With PBEsol, we obtain for the Y-Ag-Zn compound YAg2Zn2 in I4/mmm, #139 a lowest zone-center optical phonon frequency (negative if imaginary) of 99.76 1/cm. With rVV10, we obtain for GaBrCl2 in P1, #1 (in the unit cell of InBrCl2) a lowest zone-center optical phonon frequency (negative if imaginary) of 54.13 1/cm. Calculations on hexagonal Mn3Ge in P63/mmc with HSE06 yield a lowest zone-center optical phonon frequency (negative if imaginary) of 92.44 1/cm. Calculations on SnVS2Se2 in P-3m1, #164 (in the unit cell of NbSnS2Se2) with rVV10 yield a lowest zone-center optical phonon frequency (negative if imaginary) of 24.46 1/cm. With PBEsol, we obtain for the potassium vanadium telluride K3VTe4 in I-43m, #217 a lowest zone-center optical phonon frequency (negative if imaginary) of 45.27 1/cm. With r2SCAN, we obtain for Ge5Si2C in Cmm2, #35 a lowest zone-center optical phonon frequency (negative if imaginary) of 96.42 1/cm. With PBEsol, we obtain for the aluminum oxide AlO in I4/mmm, #139 a lowest zone-center optical phonon frequency (negative if imaginary) of 266.0 1/cm. With HSE06, we obtain for the strontium iridium oxide Sr6IrO in P-31m, #162 a lowest zone-center optical phonon frequency (negative if imaginary) of 37.62 1/cm. With HSE06, we obtain for Zn2La2AsSbO2 in P4mm, #99 (+2.4% (001) biaxial strain) a lowest zone-center optical phonon frequency (negative if imaginary) of 49.61 1/cm. With PET-MAD-S 1.6 (machine-learned potential), we obtain for B2 HfRu in Pm-3m (+1.5% uniaxial strain along [111]) a lowest zone-center optical phonon frequency (negative if imaginary) of 147.9 1/cm. With PET-OMat-S (machine-learned potential), we obtain for the calcium gold antimonide CaAuSb in P6_3mc, #186 a lowest zone-center optical phonon frequency (negative if imaginary) of 41.23 1/cm. Calculations on the yttrium lutetium zirconium phosphide YLu3Zr2P6 in Amm2, #38 (+1.5% (010) biaxial strain) with r2SCAN yield a lowest zone-center optical phonon frequency (negative if imaginary) of 79.79 1/cm.